We ran SCAN on cubic LaB₆ (lanthanum hexaboride) (Pm3̄m, #221) and found that its cell volume V (7 atoms) is 71.07 Å³.
We ran r2SCAN+rVV10 on SrLaMnAlO6 (P63/mmc) and found that its conventional cell volume is 440.4 Å³ and its number of atoms in the cell is 40.
When hexagonal cesium lithium arsenide (Cs₃Li₃As₂) (P6̄2m, #189) is calculated with r2SCAN meta-GGA, the cell volume is 333.3 Å³ and the number of formula units Z is 1.
When Al2InGaTe2Se2 (C2) is calculated with DFT (PBEsol), the unit cell volume is 412.6 Å³ and the number of atoms in the cell is 16.
When tetragonal BiCuOSe (bismuth copper oxyselenide) (P4/nmm, #129) is calculated with revPBE+D3, the volume of the conventional unit cell is 133.5 Å³ and the number of atoms in the cell is 8.
When orthorhombic Ni₃PdAu₂Zn₂ intermetallic (Fmmm, #69) is calculated with DFT (PBEsol), the cell volume V (32 atoms) is 424.0 Å³ and the volume per atom is 13.25 Å³.
We ran PET-OMat-S (machine-learned potential) on hexagonal LaScCu₄ intermetallic (P6/mmm, #191) and found that its cell volume V (6 atoms) is 109.3 Å³ and its volume per atom is 18.21 Å³.
We ran DFT (PBEsol) on cubic NbSn intermetallic (Pm3̄m, #221) and found that its unit-cell volume (2 atoms) is 38.21 Å³ and its volume per atom is 19.11 Å³.